Simulation summary

## AlP(110) with a Mg overlayer
r²SCAN results
interface energy: 0.173 J/m2

## Ag3GeF7 (Cm), holes
HSE06+SOC results
remark: The holes are so heavy that they may hop rather than move in bands, which the calculation assumes
thermoelectric power (TEP) at 900 K with doping of 1e+18 per cubic centimetre: 813 μV/K
thermoelectric power (TEP) at 900 K with doping of 1e+19 per cubic centimetre: 614 μV/K
thermoelectric power (TEP) at 900 K with doping of 1e+20 per cubic centimetre: 416 μV/K
thermoelectric power (TEP) at 900 K with doping of 1e+21 per cubic centimetre: 214 μV/K

## CaPd2Sn2 (C2/m)
r²SCAN results
Ca-site Vzz: -3.06 ×10²¹ V/m²
Ca-site field-gradient asymmetry parameter: 0.27
Ca quadrupolar coupling constant CQ (absolute value): 3.02 MHz
maximum calcium nuclear quadrupole resonance (NQR) frequency: 0.642 MHz
Pd-site Vzz: 5.74 ×10²¹ V/m²
Pd-site field-gradient asymmetry parameter: 0.73

## CsPo4Rb2Ta (I-42m)
r²SCAN+rVV10 results
n(Po 6p) per atom summed over filled states: 4.7
polonium 6p band centre (filled states only, valence band top at zero): -1.37 eV

## F10NbSb (P-1), neutral V_Nb defect, in the niobium-rich limit
r²SCAN+rVV10 results
unrelaxed defect formation energy: 24.18 eV
ΔM_tot: 1 Bohr magnetons

## CaF11Zr2 (Ibam)
r²SCAN results
intraband plasma frequency: 0.50 eV
root-mean-square Fermi velocity: 0.42 ×10⁵ m/s
ρλ: 92.6 ×10⁻¹⁶ Ω m²
minimum plasma energy ħω_p: 0.44 eV
ωp,max: 0.52 eV
ρλ product along the best axis: 74.7 ×10⁻¹⁶ Ω m²

## tetragonal Nb3Si2(100)/cubic Fe(110) interface, fit 2
r²SCAN+rVV10 results
work per unit area to separate the interface into two free surfaces: 4.27 J/m2
minimum atom–atom distance between film and substrate: 2.25 angstrom
CPD: -1.55 eV

## Bi2O2Se (bismuth oxyselenide) (C2/c)
GW (G0W0@r²SCAN) results
calculated band gap: 1.71 eV

## Al2CS (P-4m2)
PBEsol results
directional harmonic mean hole mass ⟨1/mh*⟩⁻¹: 0.450 m₀
GH: 66.66 GPa
Young's modulus (Voigt–Reuss–Hill average): 168.3 GPa
C11: 245.9 GPa
C12: 26.20 GPa

## Ga2TaV2 (P4/mbm)
r²SCAN results
E_form: -0.25 eV atom⁻¹

## SrCrO3 (strontium chromite) (P2_1/m)
r²SCAN+U results
elastic shear modulus: 50.6 GPa
modulus of elasticity in tension: 137 GPa
lateral contraction ratio ν: 0.36
density: 5.41 g/cc
bulk modulus under hydrostatic loading: 160 GPa
universal anisotropy index A^U: 5.9
experimental value: SrCrO3 (perovskite, Pm-3m): bulk modulus = 178 GPa (298 K, high-pressure x-ray diffraction)

## SrRhSbO6 (P312)
r²SCAN results
O quadrupolar coupling constant CQ (absolute value): 4.61 MHz
maximum oxygen nuclear quadrupole resonance (NQR) frequency: 1.23 MHz

## Pm-3m NbIr3(100) on Fm-3m Cu(100)
r²SCAN+rVV10 results
work per unit area to separate the interface into two free surfaces: 4.09 J/m2
minimum atom–atom distance between film and substrate: 2.44 angstrom
CPD: 0.383 eV

## Fe3Mn2Pb (I4_1/amd)
r²SCAN results
largest atomic magnetic moment: 3.64 Bohr magnetons
μ0M: 2.04 T
magnitude of the spin polarization at the Fermi level: 29 %
energy of the lowest non-ferromagnetic order relative to the ferromagnetic state: 71 meV per magnetic atom

## HfRuCl6 (P-31m)
rev-vdW-DF2 results
E_form: -1.45 eV atom⁻¹

## Ag6Ca2In (P-3m1)
r²SCAN results
luminous transmittance T_lum for a 10 nm thin film: 36 %
bandwidth of hyperbolic dispersion: 0.00 eV
⟨ε2^inter⟩ (800–2500 nm): 52

## CuMgP (P-62m), (10-10) surface, 21.7 Å thin film
optB86b-vdW results
remark: doubtful: it includes the strain energy of another functional's geometry
γ_surf: 1.25 J/m2

## WMoMn2P4 (P-6m2)
r²SCAN results
largest spin magnetic moment in an atom-centered sphere: 2.70 Bohr magnetons
average spin splitting in the highest 1 eV of occupied states: 0.042 eV
avg. spin splitting (CBM to CBM + 1 eV): 0.038 eV
largest transport spin polarization: 0.0 %
energy difference E_non-AM − EAM between the most stable non-altermagnetic and altermagnetic orders: 15 meV per magnetic atom

## NiO8Ta2Zn2 (C2/c)
r²SCAN+U results
E_form: -2.45 eV atom⁻¹

## Si4Ta3Zr2 (P2_1/c)
r²SCAN results
real part ε1 of the complex permittivity for 633 nm light: 0.35
ε2 at 633 nm: 19

## Ca3Ga4O9 (Cmm2), holes in the valence band
r²SCAN+SOC results
remark: The holes are so heavy that they may hop rather than move in bands, which the calculation assumes
max. power factor/τ (T = 300 K): 3.4 ×10¹⁰ W/(m K² s)
max. power factor/τ (T = 600 K): 3.5 ×10¹⁰ W/(m K² s)
max. power factor/τ (T = 900 K): 3.9 ×10¹⁰ W/(m K² s)

## Ag5Br2F5 (P-1)
r²SCAN results
dNN(Ag–F): 2.15 angstrom
dNN(Ag–Br): 2.57 angstrom

## ordered Sc0.75In0.25N (C2/c), (001)-plane biaxial strain: +3%
HSE06 results
calculated band gap: 1.95 eV

## α-aluminum oxide (R-3c), V_O–V_O pair
HSE06 results
remark: v_O–v_O(-4) may not be converged; the host may rearrange around v_O–v_O(-4)
transition level (2-/4-) above Ev: 8.09 eV
transition level (2-/4-) below Ec: 0.01 eV

## Ba2F11Ni2Rb (I4/mmm)
r²SCAN+U results
n(Rb 4p) per atom summed over filled states: 6.0
rubidium 4p band centre (filled states only, valence band top at zero): -7.61 eV
n(Ba 5p) per atom summed over filled states: 6.0
barium 5p band centre (filled states only, valence band top at zero): -9.60 eV
n(Ni 3d) per atom summed over filled states: 7.9
nickel 3d band centre (filled states only, valence band top at zero): -3.06 eV

## In0.875Ga0.125As/In0.25Al0.75As0.75Sb0.25 on In0.375Al0.625As(001)
HSE06+SOC results
electron barrier from In0.875Ga0.125As into In0.25Al0.75As0.75Sb0.25: 1.06 eV
hole barrier from In0.875Ga0.125As into In0.25Al0.75As0.75Sb0.25: 0.159 eV
calculated band gap of In0.875Ga0.125As: 0.376 eV
calculated band gap of In0.25Al0.75As0.75Sb0.25: 1.60 eV

## Se4V3 (P6_3/m)
r²SCAN results
V-site Vzz: -3.23 ×10²¹ V/m²
V-site field-gradient asymmetry parameter: 0.60
V quadrupolar coupling constant CQ (absolute value): 4.06 MHz
maximum vanadium nuclear quadrupole resonance (NQR) frequency: 0.837 MHz

## B5CaF3O7 (Cmc2_1), conduction-band electrons
HSE06+SOC results
thermoelectric power (TEP) at 900 K with doping of 1e+18 per cubic centimetre: -575 μV/K
thermoelectric power (TEP) at 900 K with doping of 1e+19 per cubic centimetre: -378 μV/K
thermoelectric power (TEP) at 900 K with doping of 1e+20 per cubic centimetre: -190 μV/K

## La2Ni7 (P6_3/mmc)
r²SCAN results
DOS at EF: 0.68 per eV per atom

## CdO6SiTe (P312)
BEEF-vdW results
GH: 58.40 GPa
Young's modulus (Voigt–Reuss–Hill average): 151.3 GPa
C11: 293.3 GPa
C12: 124.5 GPa
C13: 57.47 GPa

## Co2Mg3Y4 (P2/m), -1.5% [100] uniaxial strain
HSE06 results
calculated band gap: 0.00 eV

## Li2PdSe2 (Cmc2_1)
PBEsol results
remark: doubtful: the gap is so narrow that the bands may be inverted
directional harmonic mean hole mass ⟨1/mh*⟩⁻¹: 0.616 m₀